Simulation summary

formula & symmetry & case & method & index of refraction of the film at 365 nm & film k at 365 nm \\
\hline
CrNb$_{4}$Si$_{3}$ & I4/mcm & gap: HSE06, wavelength: 365, period: 100, width: 30, height: 150 & PBEsol, with independent particles & 2.93 & 2.88 \\
Re$_{2}$TaTi & Fm-3m & gap: HSE06, wavelength: 365, period: 100, width: 30, height: 100 & r2SCAN, with independent particles & 4.08 & 2.64 \\
W$_{2}$CaB$_{6}$ & Immm & gap: HSE06, wavelength: 365, period: 100, width: 30, height: 150 & PBEsol, with independent particles & 2.73 & 1.95 \\